DFT results

When the ZrSi$_{2}$/GaAs (110) interface is calculated with r2SCAN, the energy per unit interface area is 0.676 J/m2.
When K$_{2}$ZnGeTe$_{4}$ in I-42m is calculated with r2SCAN+rVV10, the principal component of the electric field gradient at the tellurium site is 51.0 ×10²¹ V/m² and the (V$_{xx}$ − V$_{yy}$)/V$_{zz}$ at the Te site is 0.59.
We ran r2SCAN on Bi2Sc2Hf2N3 in P-3m1 and found that its mean atomic volume is 17.1 Å³ per atom.
When GdInTeO$_{6}$ in P312 is calculated with r2SCAN, the net magnetization is 0.67 T.
As measured, Na2SO3 (P-3) has a formation enthalpy of -1100.8 kJ/mol (298 K). We ran HSEsol on sodium sulfite (Na$_{2}$SO$_{3}$) in P-3 and found that its heat of formation is -1.78 eV atom⁻¹.
We ran HSE06 on NaFeS$_{2}$ in I-42d (on the lattice of AgFeS2) and found that its calculated VBM–CBM gap is 2.50 eV.
We ran r2SCAN on ordered Cd$_{0.25}$Hg$_{0.75}$Te in I-42m and found that its wavenumber of the lowest-lying optical phonon at the Brillouin zone centre (negative if imaginary) is 18.06 cm⁻¹.
We ran B3PW91 on CsAlTe$_{2}$ in C2 (on the lattice of CsGaTe2) and found that its calculated E$_{g}$^dir is 3.574 eV.
We ran HSE06 on Ag$_{2}$AlBO$_{4}$ in I-4 and found that its calculated minimum direct band gap is 2.87 eV and its calculated band gap with SOC is 2.44 eV.
When the 121Sb Mössbauer resonance in Pd$_{6}$BeSb$_{2}$ in P-62m is calculated with r2SCAN, the Sb IS vs. InSb is 1.23 mm/s, the Mössbauer quadrupole coupling of antimony is -4.84 mm/s, the principal component of the electric field gradient at the antimony site is 11.0 ×10²¹ V/m² and the (V$_{xx}$ − V$_{yy}$)/V$_{zz}$ at the Sb site is 0.00.
When BaFe(AsO$_{4}$)$_{2}$ in C2 is calculated with r2SCAN+U, the principal component of the electric field gradient at the barium site is 11.0 ×10²¹ V/m², the (V$_{xx}$ − V$_{yy}$)/V$_{zz}$ at the Ba site is 0.71, the absolute value of the nuclear quadrupole coupling constant of barium is 62.8 MHz, the highest Ba NQR frequency is 34.0 MHz, the principal component of the electric field gradient at the iron site is -5.32 ×10²¹ V/m² and the (V$_{xx}$ − V$_{yy}$)/V$_{zz}$ at the Fe site is 0.84.
We ran PBEsol on SrBi$_{2}$Sc$_{2}$O$_{7}$ in R32 and found that its wavenumber of the lowest-lying optical phonon at the Brillouin zone centre (negative if imaginary) is -45.50 cm⁻¹, its mean clamped-ion dielectric constant is 3.876, its static refractive index n(0) averaged over directions is 1.969 and its birefringence Δn (n$_{e}$ − n$_{o}$) is -0.145.
We ran r2SCAN on Mn2AlSi in I4/mmm and found that its density ρ is 5.32 g/cm³.
When SrAuZn$_{2}$Si in Imm2 is calculated with r2SCAN, the avg. Bader vol. (Sr) is 18.4 Å3, the avg. Bader vol. (Au) is 25.7 Å3, the avg. Bader vol. (Zn) is 17.4 Å3 and the avg. Bader vol. (Si) is 20.4 Å3.
When the (21-31) surface of V3AsTe3 in P63/m (ending in V over Te, from the bulk band edges) is calculated with r2SCAN, the CBM depth below vacuum is 4.64 eV.
When MgHf$_{4}$Co$_{5}$ in P4/mmm is calculated with LAK, the DOS within ~0.2 eV of E$_{F}$ is 1.007 states/eV per atom.